1. Pd3Pt2 in I4/mmm: r2SCAN meta-GGA smallest palladium–palladium separation d_min 2.77 Å, smallest platinum–platinum separation d_min 2.77 Å
2. NiCoCaP₂ in I4̄m2, #119: r2SCAN meta-GGA dNN(Co–P) 2.26 Å, dNN(Ni–P) 2.26 Å, dNN(Ca–P) 2.97 Å
3. AuYEuTe₃ in Cmcm, #63: r2SCAN+rVV10 dNN(Au–Te) 2.74 Å, dNN(Y–Te) 3.09 Å, dNN(Eu–Te) 3.32 Å
4. Ni₁₂Ti₃Sb in P4/mmm, #123: r2SCAN meta-GGA smallest nickel–nickel separation d_min 2.51 Å, dNN(Ti–Ni) 2.51 Å, dNN(Ni–Sb) 2.55 Å
5. Al₃Sc₂ in Fdd2, #43: r2SCAN meta-GGA smallest aluminum–aluminum separation d_min 2.66 Å, dNN(Sc–Al) 2.91 Å
6. NiLiCs₂F₆ in C2/m, #12: r2SCAN+U dNN(Ni–F) 1.79 Å, dNN(Li–F) 1.99 Å, dNN(Cs–F) 3.09 Å
7. AlYSi in Cmcm, #63: r2SCAN meta-GGA dNN(Al–Si) 2.65 Å, dNN(Y–Si) 2.92 Å
8. Cu3TaSe3S in R3m: r2SCAN meta-GGA dNN(Ta–S) 2.31 Å, dNN(Cu–S) 2.32 Å, dNN(Ta–Se) 2.44 Å
9. PbTl₃Rb₃O₈ in R3̄m, #166: r2SCAN meta-GGA dNN(Pb–O) 2.21 Å, dNN(Tl–O) 2.29 Å, dNN(Rb–O) 2.87 Å
10. C22H26Br2N2O2 in P-1: r2SCAN+rVV10 dNN(H–O) 1.02 Å, dNN(C–H) 1.08 Å, dNN(C–N) 1.28 Å, dNN(C–O) 1.34 Å, smallest carbon–carbon separation d_min 1.38 Å, dNN(C–Br) 1.91 Å
11. InZn₄Au₃Sr₂ in P4̄m2, #115: r2SCAN meta-GGA dNN(Au–Zn) 2.58 Å, dNN(Zn–In) 2.70 Å, dNN(Sr–Zn) 3.36 Å
12. ZnRh₂Hf in P4/mmm, #123: r2SCAN meta-GGA dNN(Hf–Rh) 2.70 Å, dNN(Rh–Zn) 2.70 Å